Computed values

r2SCAN predicts that cubic HfIrSn in F-43m, cubic has a formation energy of -0.79 eV per atom.

MACE-MPA-0 (machine-learned potential) predicts that trigonal Fe3MoAl2 in P3m1, trigonal has a formation energy of -0.14 eV per atom.

r2SCAN predicts that orthorhombic Cs5Cd2Tl11 in Amm2, orthorhombic has a formation energy of -0.18 eV per atom.

r2SCAN gives cubic Hg3OCl4 in P213, cubic a formation energy of -0.71 eV per atom.

MACE-MPA-0 (machine-learned potential) gives tetragonal LiZn2GaS4 in I-42m, tetragonal a formation energy of -0.93 eV per atom.

r2SCAN gives tetragonal Y4Cu3O4S4 in I-42m, tetragonal a formation energy of -2.37 eV per atom.

PBEsol predicts that tetragonal Mg3SnSe4 in I-42m, tetragonal has a formation energy of -0.91 eV per atom.

r2SCAN gives tetragonal Sr2La2MgRuO8 in P4/mmm, tetragonal a formation energy of -2.87 eV per atom.

r2SCAN+rVV10 gives C2H5N3S2 in P21/c a formation energy of -0.17 eV per atom.

r2SCAN+rVV10 predicts that triclinic C17H14FeO3 in P-1, triclinic has a formation energy of -0.14 eV per atom.

r2SCAN predicts that orthorhombic Li2Ti2VN5 in Ama2, orthorhombic has a formation energy of -1.33 eV per atom.

PBEsol predicts that Be2Pb5S4Se3 in R3m has a formation energy of -0.40 eV per atom.